Crystal & Space group & System & Theory & Remark & Result \\
\hline
Mg3Au2Zn9 & Immm & - & DFT-r2SCAN & - & calculated E_g (with SOC) 0.00 eV \\
Cu2CdSnTe3S & I-42m & random solid solution & DFT-HSE06 & - & calculated E_g (with SOC) 0.61 eV; calculated bowing parameter b of the energy gap 0.57 eV; E_g bowing b including spin-orbit effects 0.20 eV \\
Sc4Sb3As & Cmmm & - & DFT-HSE06 & - & calculated E_g (with SOC) 0.00 eV \\
rhombohedral Li4Tb3BiS8 (lithium terbium bismuth sulfide) & R-3m & - & DFT-HSE06 & 4f levels left out & calculated E_g (with SOC) 2.62 eV \\
monoclinic CrRh6Ir2 intermetallic & C2/m & - & DFT-r2SCAN & - & calculated E_g (with SOC) 0.00 eV \\
orthorhombic ZnInSnS4 (zinc indium tin sulfide) & Imma & - & DFT-r2SCAN & - & calculated E_g (with SOC) 0.00 eV \\
orthorhombic Pd8AuAl2 intermetallic & Immm & - & DFT-r2SCAN & - & calculated E_g (with SOC) 0.00 eV \\
Cs2Rb3IrO6 & C2/m & - & DFT-r2SCAN & - & calculated E_g (with SOC) 0.00 eV \\
DyPtGa & Pnma & - & DFT-r2SCAN & 4f levels left out & calculated E_g (with SOC) 0.00 eV \\
tetragonal ThCu2Ge2 (thorium copper germanide) & I4/mmm & - & DFT-r2SCAN & - & calculated E_g (with SOC) 0.00 eV \\
hexagonal Mg3PdAl3Sn2 intermetallic & P-62m & - & DFT-r2SCAN & - & calculated E_g (with SOC) 0.00 eV \\
orthorhombic In2Sn4Bi intermetallic & Cmmm & - & DFT-r2SCAN & - & calculated E_g (with SOC) 0.00 eV \\